As measured, Ni3S2 (R32) has a formation enthalpy of -203 kJ/mol (trigonal, 298 K). At the PBEsol level, Ni3S2 (R32) shows a formation energy of -0.5 eV per atom.
According to r²SCAN+rVV10, Cs2SnI4Br2 (I4/mmm, No. 139) has a formation energy of -1.2 eV per atom.
At the r2SCAN level, LiCa4Sb2N (I-4m2, No. 119) shows a formation energy of -1.2 eV per atom.
According to r2SCAN, LiSrNpN3 (Cmcm, No. 63) has a formation energy of -1.2 eV per atom.